First-principles data

ordered Sr0.5Ca0.5Se (space group R-3m), at a temperature of 300 K
functional: r2SCAN+rVV10
cubic anharmonicity of the forces at classical thermal amplitudes as a percentage of the harmonic term: 18
four-phonon share of heat-carrying phonon scattering in per cent: 13
Wigner coherence term as a percentage of total κ_L: 1